DFT results

Formula; Space group; Functional; net magnetic moment μ [μB/atom]
AlAsO3 (aluminum arsenite); Pnma, #62; r²SCAN; 0.0
PbLuAgF6; P312, #149; HSE; 0.0
KCdInAs2; I-4m2, #119; r2SCAN+rVV10; 0.0
Li3VS4; Pmn21, #31; r²SCAN; 0.0
SnAsSe3; R3m, #160; r2SCAN+rVV10; 0.0
Li4CaZnFe4O10; P1, #1; r²SCAN; 0.0
MoO2Cl2 (molybdenum(VI) dichloride dioxide); Fmm2, #42; GGA-PBE; 0.0
LiNi4O4F; P4/nmm, #129; r2SCAN+U; 0.0